According to r2SCAN+U, MgFeCr4O8 (space group Cm) has an average on-site IFC (Mg) of 192 N/m, an average on-site IFC (Fe) of 156 N/m, an average on-site IFC (Cr) of 376 N/m and an average on-site IFC (O) of 238 N/m.

According to r²SCAN, the Sc-Zn-In compound ScZnIn (space group No. 189) (spin-orbit: if heavy) has a 300 K resistivity of 8-nm-wide square nanowires from r2SCAN, corrected for spin-orbit interaction where applicable of 27.9 uOhm cm.

At the r²SCAN level, La2Pd4AgSb3 (space group P-4m2) shows a 4d orbital population per Ag atom (occupied states) of 9.8, a normalized first moment of the occupied Ag 4d projected density of states about E_F of -4.84 eV, a 5s orbital population per Sb atom (occupied states) of 1.5, a normalized first moment of the occupied Sb 5s projected density of states about E_F of -10.05 eV, a 5p orbital population per Sb atom (occupied states) of 3.5 and a normalized first moment of the occupied Sb 5p projected density of states about E_F of -3.39 eV.

According to r²SCAN, CmSi2 (space group No. 141) has a volume per atom of 19.4 Å3/atom.